Simulation summary

Formula & Symmetry & Functional & Result \\
\hline
Mn3Ni12Cu & P4/mmm & r²SCAN & electron occupation of the 3d subshell per manganese atom 5.7; manganese 3d band centre (filled states only, Fermi level at zero) -2.53 eV; electron occupation of the 3d subshell per nickel atom 8.8; nickel 3d band centre (filled states only, Fermi level at zero) -2.09 eV; electron occupation of the 3d subshell per copper atom 9.7; copper 3d band centre (filled states only, Fermi level at zero) -3.12 eV \\
Sc2W3Ge4 & P21/c & r²SCAN & electron occupation of the 3d subshell per scandium atom 2.0; scandium 3d band centre (filled states only, Fermi level at zero) -2.59 eV; electron occupation of the 5d subshell per tungsten atom 5.2; tungsten 5d band centre (filled states only, Fermi level at zero) -2.94 eV; electron occupation of the 4s subshell per germanium atom 1.3; germanium 4s band centre (filled states only, Fermi level at zero) -10.02 eV \\
La2Cu7Zn2Al & P2/m & r²SCAN & electron occupation of the 5d subshell per lanthanum atom 2.7; lanthanum 5d band centre (filled states only, Fermi level at zero) -2.31 eV; electron occupation of the 4f subshell per lanthanum atom 0.2; lanthanum 4f band centre (filled states only, Fermi level at zero) -2.19 eV; electron occupation of the 3d subshell per copper atom 9.7; copper 3d band centre (filled states only, Fermi level at zero) -3.13 eV \\
SrCaPd$_{2}$In$_{4}$ & No. 38 & r²SCAN & electron occupation of the 4d subshell per palladium atom 9.4; palladium 4d band centre (filled states only, Fermi level at zero) -3.20 eV; electron occupation of the 5s subshell per indium atom 1.2; indium 5s band centre (filled states only, Fermi level at zero) -5.67 eV; electron occupation of the 5p subshell per indium atom 2.4; indium 5p band centre (filled states only, Fermi level at zero) -2.56 eV \\